DFT results

Calculations on InSe [C2/m] (-4.5% uniaxial strain parallel to [001]) with r2SCAN+D3(BJ) (remark: doubtful: it relaxed to a cell whose proportions differ from the given one's by over 8%) yield an E(ε) − E(0) of 1.863 meV atom⁻¹ and a uniaxial stress (tension positive) of -0.501 GPa. With CHGNet 0.3.0 (machine-learned potential), we obtain for fluorite-type NiSi2 (-0.75% isotropic strain within the (110) plane) an E(ε) − E(0) of -0.952 meV atom⁻¹ and an average in-plane stress (tensile positive) of 0.601 GPa. Calculations on AgAlS2 [P3m1] (-0.8% biaxial strain in the (11-20) plane) with WC yield an E(ε) − E(0) of 1.319 meV atom⁻¹ and an average in-plane stress (tensile positive) of -1.478 GPa. With PET-OMat-S (machine-learned potential), we obtain for Ge2NiRuSr [I-4m2] (-1.6% isotropic strain within the (100) plane) an E(ε) − E(0) of 4.054 meV atom⁻¹ and an average in-plane stress (tensile positive) of -2.225 GPa.